DFT results

NaBVO4 [No. 82] / MACE-MPA-0 (machine-learned potential) / cell volume (Z = 2) 178.2 Å³